Calculated properties

SevenNet-l3i5 (machine-learned potential) predicts that SnGe3S2Te2 in Pm, #6 has a unit cell volume (8 atoms) of 216.5 Å³.